Computed values

I-42d AgInTe2(001) on Amm2 BaTiO3(100); r²SCAN+rVV10; separation work: 0.36 J/m²; shortest interatomic distance across the interface: 2.14 Å; potential step due to the interface dipole: 2.68 eV
P63/mmc NbSe2(0001) on Im-3m W(110); r²SCAN+rVV10; separation work: 2.14 J/m²; shortest interatomic distance across the interface: 2.54 Å; contact potential: 0.786 eV
P63/mmc Ti(0001) on R-3 TiNb3O6(10-11); r²SCAN+rVV10 (remark: this method failed a lab check: work of separation); separation work: 2.76 J/m²
HfSi2(010)/SmRh(110) junction; r²SCAN+rVV10; separation work: 3.55 J/m²; shortest interatomic distance across the interface: 2.37 Å; contact potential: 1.85 eV
HfRu(110)/CdF2(110) junction, fit 3; r²SCAN+rVV10 (remark: this method failed a lab check: work of separation); separation work: 2.54 J/m²
Pnma Ni2Si(001) on Fm-3m ScS(100); r²SCAN+rVV10; separation work: 2.18 J/m²; shortest interatomic distance across the interface: 2.17 Å; contact potential: 1.99 eV
Amm2 BaTiO3(010) on F-43m GaP(110); r²SCAN+rVV10; separation work: 1.29 J/m²; shortest interatomic distance across the interface: 1.97 Å; potential step due to the interface dipole: -1.81 eV
ZrN(001) covered by CuPd(110); r²SCAN+rVV10; ideal work of separation (W_sep): 2.94 J/m²; work of adhesion (capped at twice the metal surface energy): 2.94 J/m²; wetting angle θ: 59.5 °; interfacial distance: 2.37 Å